crystal; symmetry; method; remark; result
LaYInZn; No. 216; rev-vdW-DF2; without LO-TO splitting; highest-frequency Γ mode without LO–TO splitting 133 cm⁻¹
Pr3Os; No. 62; r2SCAN; -; density of states at the Fermi level 0.93 per eV per atom